First-principles data

Q: What does DFT-r2SCAN give for Y2CoSn3 in Cm, monoclinic?
A: The per-atom electron population of the occupied Y(4d) states is 2.2, the occupied Y 4d band centre relative to EF is -2.11 eV, the per-atom electron population of the occupied Co(3d) states is 8.0, the occupied Co 3d band centre relative to EF is -1.67 eV, the per-atom electron population of the occupied Sn(5s) states is 1.4 and the occupied Sn 5s band centre relative to EF is -7.65 eV.

Q: What does DFT-r2SCAN give for cesium uranate (Cs2UO4) in I4/mmm, tetragonal?
A: The per-atom electron population of the occupied Cs(5p) states is 5.9, the occupied Cs 5p band center relative to the valence band maximum is -7.42 eV, the per-atom electron population of the occupied U(6d) states is 1.8, the occupied U 6d band center relative to the valence band maximum is -3.17 eV, the per-atom electron population of the occupied U(5f) states is 2.5 and the occupied U 5f band center relative to the valence band maximum is -1.96 eV.

Q: What does r2SCAN+rVV10 give for Cs3Tm3PuS8 in R-3m?
A: The per-atom electron population of the occupied Cs(5p) states is 6.0, the occupied Cs 5p band center relative to the valence band maximum is -8.16 eV, the per-atom electron population of the occupied Tm(5d) states is 1.8, the per-atom electron population of the occupied Pu(6d) states is 2.4, the per-atom electron population of the occupied Pu(5f) states is 5.0 and the occupied Pu 5f band center relative to the valence band maximum is -1.19 eV.

Task: estimate the DFT-r2SCAN result for MnRh2Ir in P4/mmm, tetragonal.
Answer: per-atom electron population of the occupied Mn(3d) states 5.5, occupied Mn 3d band centre relative to EF -2.77 eV, per-atom electron population of the occupied Rh(4d) states 8.2, occupied Rh 4d band centre relative to EF -2.91 eV, per-atom electron population of the occupied Ir(5d) states 7.9 and occupied Ir 5d band centre relative to EF -3.21 eV

Task: estimate the r2SCAN+rVV10 result for FrBrCl in I4/mmm, tetragonal.
Answer: per-atom electron population of the occupied Br(4p) states 5.1, occupied Br 4p band center relative to the valence band maximum -1.77 eV, per-atom electron population of the occupied Cl(3p) states 5.7 and occupied Cl 3p band center relative to the valence band maximum -0.69 eV

Q: What does DFT-r2SCAN give for Nb2Ru5ZnB2 in P4/mbm, tetragonal?
A: The per-atom electron population of the occupied Nb(4d) states is 3.9, the occupied Nb 4d band centre relative to EF is -2.83 eV, the per-atom electron population of the occupied Ru(4d) states is 7.3, the occupied Ru 4d band centre relative to EF is -2.80 eV, the per-atom electron population of the occupied Zn(3d) states is 9.9 and the occupied Zn 3d band centre relative to EF is -6.97 eV.

Q: What does DFT-r2SCAN give for PdGe4 in Ccce, orthorhombic?
A: The per-atom electron population of the occupied Pd(4d) states is 9.1, the occupied Pd 4d band centre relative to EF is -4.20 eV, the per-atom electron population of the occupied Ge(4s) states is 1.5, the occupied Ge 4s band centre relative to EF is -8.04 eV, the per-atom electron population of the occupied Ge(4p) states is 2.5 and the occupied Ge 4p band centre relative to EF is -3.72 eV.

Q: What does DFT-r2SCAN give for Fe5Ni6Ga in Immm, orthorhombic?
A: The per-atom electron population of the occupied Fe(3d) states is 6.7, the occupied Fe 3d band centre relative to EF is -3.16 eV, the per-atom electron population of the occupied Ni(3d) states is 8.8, the occupied Ni 3d band centre relative to EF is -2.40 eV, the per-atom electron population of the occupied Ga(4s) states is 1.3 and the occupied Ga 4s band centre relative to EF is -7.81 eV.

Q: What does DFT-r2SCAN give for MnP-type molybdenum monoarsenide?
A: The per-atom electron population of the occupied Mo(4d) states is 5.4, the occupied Mo 4d band centre relative to EF is -2.97 eV, the per-atom electron population of the occupied As(4s) states is 1.5, the occupied As 4s band centre relative to EF is -12.14 eV, the per-atom electron population of the occupied As(4p) states is 3.4 and the occupied As 4p band centre relative to EF is -4.45 eV.

Task: estimate the DFT-r2SCAN result for Ti5GaSn3 in P6_3/mcm, hexagonal.
Answer: per-atom electron population of the occupied Sn(5s) states 1.4, occupied Sn 5s band centre relative to EF -7.87 eV, per-atom electron population of the occupied Sn(5p) states 3.1 and occupied Sn 5p band centre relative to EF -2.87 eV

Task: estimate the r2SCAN+rVV10 result for BiAuF8 in P2_1/m, monoclinic.
Answer: per-atom electron population of the occupied Bi(6s) states 1.8, occupied Bi 6s band center relative to the valence band maximum -6.89 eV, per-atom electron population of the occupied Bi(6p) states 0.9, occupied Bi 6p band center relative to the valence band maximum -3.57 eV, per-atom electron population of the occupied Au(5d) states 7.9 and occupied Au 5d band center relative to the valence band maximum -5.58 eV

Q: What does r2SCAN+rVV10 give for TlHg2InBr8 in P-1, triclinic?
A: The per-atom electron population of the occupied Tl(6s) states is 2.0, the occupied Tl 6s band center relative to the valence band maximum is -3.26 eV, the per-atom electron population of the occupied Tl(6p) states is 0.8, the per-atom electron population of the occupied Hg(5d) states is 10, the occupied Hg 5d band center relative to the valence band maximum is -5.98 eV and the per-atom electron population of the occupied In(5s) states is 0.9.

Task: estimate the DFT-r2SCAN result for Ru2Rh in Cmcm, orthorhombic.
Answer: per-atom electron population of the occupied Ru(4d) states 7.1, occupied Ru 4d band centre relative to EF -3.36 eV, per-atom electron population of the occupied Rh(4d) states 8.1 and occupied Rh 4d band centre relative to EF -3.42 eV

Task: estimate the DFT-r2SCAN result for Ba3Ir4Ge4 in I-43m, cubic.
Answer: per-atom electron population of the occupied Ge(4p) states 3.1 and occupied Ge 4p band centre relative to EF -3.06 eV

Q: What does r2SCAN+rVV10 give for LaBiSe in I4/mmm?
A: The per-atom electron population of the occupied La(5d) states is 1.8, the per-atom electron population of the occupied La(4f) states is 0.2, the occupied La 4f band centre relative to EF is -1.89 eV, the per-atom electron population of the occupied Bi(6s) states is 1.7, the occupied Bi 6s band centre relative to EF is -10.77 eV and the per-atom electron population of the occupied Bi(6p) states is 3.3.

Q: What does DFT-r2SCAN give for LaPt3Al2 in P6/mmm?
A: The per-atom electron population of the occupied La(5d) states is 2.1, the occupied La 5d band centre relative to EF is -3.14 eV, the per-atom electron population of the occupied La(4f) states is 0.2, the occupied La 4f band centre relative to EF is -2.39 eV, the per-atom electron population of the occupied Pt(5d) states is 9.0 and the occupied Pt 5d band centre relative to EF is -4.07 eV.

Task: estimate the DFT-r2SCAN result for Ge14Si17P in Pm, monoclinic.
Answer: per-atom electron population of the occupied Ge(4s) states 1.3, occupied Ge 4s band centre relative to EF -10.17 eV, per-atom electron population of the occupied Ge(4p) states 2.8, occupied Ge 4p band centre relative to EF -4.53 eV, per-atom electron population of the occupied Si(3p) states 2.7 and occupied Si 3p band centre relative to EF -4.81 eV

Q: What does r2SCAN+rVV10 give for La3Rh3Bi4 in I-43d, cubic?
A: The per-atom electron population of the occupied La(5d) states is 2.1, the occupied La 5d band centre relative to EF is -2.23 eV, the per-atom electron population of the occupied La(4f) states is 0.2, the occupied La 4f band centre relative to EF is -1.66 eV, the per-atom electron population of the occupied Rh(4d) states is 8.4 and the occupied Rh 4d band centre relative to EF is -2.17 eV.

Q: What does DFT-r2SCAN give for TlCaHfF7 in Cmcm, orthorhombic?
A: The per-atom electron population of the occupied Tl(6s) states is 1.9, the occupied Tl 6s band center relative to the valence band maximum is -1.23 eV, the per-atom electron population of the occupied Tl(6p) states is 0.3, the occupied Tl 6p band center relative to the valence band maximum is -2.47 eV, the per-atom electron population of the occupied Hf(5d) states is 1.4 and the occupied Hf 5d band center relative to the valence band maximum is -3.45 eV.

Task: estimate the DFT-r2SCAN result for LiCePu2S4 in P2/m.
Answer: per-atom electron population of the occupied S(3p) states 4.5 and occupied S 3p band centre relative to EF -4.24 eV

Task: estimate the DFT-r2SCAN result for Cu5Zn3 in Cmmm.
Answer: per-atom electron population of the occupied Cu(3d) states 9.8, occupied Cu 3d band centre relative to EF -3.30 eV, per-atom electron population of the occupied Zn(3d) states 10 and occupied Zn 3d band centre relative to EF -7.79 eV

Q: What does DFT-r2SCAN give for RbAg2Hg2F7 in Immm?
A: The per-atom electron population of the occupied Rb(4p) states is 6.0, the occupied Rb 4p band center relative to the valence band maximum is -9.40 eV, the per-atom electron population of the occupied Ag(4d) states is 9.9, the occupied Ag 4d band center relative to the valence band maximum is -1.31 eV, the per-atom electron population of the occupied Hg(5d) states is 9.9 and the occupied Hg 5d band center relative to the valence band maximum is -5.28 eV.

Task: estimate the DFT-r2SCAN result for Tl2Zn3RuF12 in R-3m, rhombohedral.
Answer: per-atom electron population of the occupied Tl(6s) states 1.9, occupied Tl 6s band center relative to the valence band maximum -3.62 eV, per-atom electron population of the occupied Tl(6p) states 0.3, occupied Tl 6p band center relative to the valence band maximum -4.00 eV, per-atom electron population of the occupied Zn(3d) states 9.9 and occupied Zn 3d band center relative to the valence band maximum -4.25 eV

Q: What does DFT-r2SCAN give for InAl2Ge2 in P-3m1, trigonal?
A: The per-atom electron population of the occupied In(5s) states is 1.4, the occupied In 5s band centre relative to EF is -4.13 eV, the per-atom electron population of the occupied In(5p) states is 1.4, the occupied In 5p band centre relative to EF is -4.52 eV, the per-atom electron population of the occupied Al(3p) states is 1.8 and the occupied Al 3p band centre relative to EF is -4.71 eV.